Computed values

[HSE06 + spin-orbit coupling] ordered Sr₀.₅Ca₁.₅Ge in Pmc2₁: intrinsic a-axis conductivity per unit relaxation time (σ_a/τ) at T = 600 K = 0.0029 ×10¹⁸ per Ω m s, intrinsic a-axis conductivity per unit relaxation time (σ_a/τ) at T = 900 K = 0.074 ×10¹⁸ per Ω m s, ratio of b-axis electrical conductivity to relaxation time at 600 K without doping = 0.00077 ×10¹⁸ per Ω m s, ratio of b-axis electrical conductivity to relaxation time at 900 K without doping = 0.021 ×10¹⁸ per Ω m s, relaxation-time-normalized electrical conductivity of the undoped crystal parallel to the c axis at 600 K = 0.0022 ×10¹⁸ per Ω m s, relaxation-time-normalized electrical conductivity of the undoped crystal parallel to the c axis at 900 K = 0.050 ×10¹⁸ per Ω m s
[r²SCAN] rhombohedral BaBiO3 in R-3: ΔE_f = -2.0 eV atom⁻¹